compound; space group; case; method; electronic heat capacity coefficient γ [mJ/(mol K²)]; measured
ordered Hf1.5Ti0.5Pd; P4mm, no. 99; -; PBEsol+DMFT; 5.430; -
Ru3LiC; Pm-3m, no. 221; -; PBEsol+DMFT; 20.895; -
FeW; Cmmm, no. 65; -; PBEsol+DMFT; 7.370; -
GaPd2LaGe; P4/nmm, no. 129; -; PBEsol+DMFT; 8.600; -
CsCl-type CoSi; Pm-3m, no. 221; +1% strain along the [111] axis, no transverse cell relaxation; PBEsol+DMFT; 6.724; unstrained CoSi (P213): Sommerfeld coefficient = 1.3 mJ/(mol K²)
LaMoCuAl5; C2; -; PBEsol+DMFT; 9.168; -
GaCo4Mg3; P4/mmm, no. 123; -; PBEsol+DMFT; 34.640; -
Au2Pd; Cmmm, no. 65; -; PBEsol+DMFT; 2.007; -